First-principles data

[DFT-PBE] rhombohedral NiCuAl2 (R3m, #160): unit cell volume (hexagonal axes, 12 atoms) = 162.5 Å³